MEAM (force field) run on tetragonal CoFe₂Mn₂Ni₃ [P4mm] finished: unit cell volume (8 atoms) = 92.38 Å³